Simulation summary

Al3B2As5 (Imm2)
functional: MS0
unit cell volume: 380.4 Å³
number of atoms in the cell: 20

Zr2PtNi (Amm2, orthorhombic)
functional: DFT (PBEsol)
unit cell volume (Z = 2): 140.5 Å³

MnHg3Se4 (P-43m, cubic)
functional: r2SCAN+rVV10
volume of the conventional unit cell: 224.5 Å³
number of formula units Z: 1
volume per atom: 28.07 Å³

pyrite-type NiS2
functional: AM05
unit-cell volume: 168.9 Å³
number of atoms in the cell: 12
volume per atom: 14.07 Å³

ordered Sn0.5Si0.5O2 (Cmmm, orthorhombic)
functional: DFT (r2SCAN)
unit-cell volume (12 atoms): 118.6 Å³

cubic LaH2
functional: DFT (r2SCAN)
cell volume (Z = 4): 181.9 Å³
volume per atom: 15.16 Å³

Co3InN (Pm-3m)
functional: hybrid DFT (HSE06)
unit-cell volume: 55.37 Å³
number of formula units Z: 1

Al3B5As8 (P3m1, trigonal)
functional: PBE+D3(BJ)
unit cell volume (16 atoms): 262.6 Å³

K3CdB5O10 (P21/c, monoclinic)
functional: BLYP
remark: it relaxed far from the starting structure
unit cell volume: 1177 Å³
number of atoms in the cell: 76

Sr4BiSe2 (Cmcm, orthorhombic)
functional: r2SCAN+rVV10
unit-cell volume: 987.0 Å³
number of atoms in the cell: 28
volume per atom: 35.25 Å³

LiSbSe2 (C2/c)
functional: r2SCAN+rVV10
unit cell volume: 376.6 Å³
number of formula units Z: 4

TaNbW6 (P4/mmm)
functional: PET-OMat-S (machine-learned potential)
unit cell volume: 132.7 Å³
number of formula units Z: 1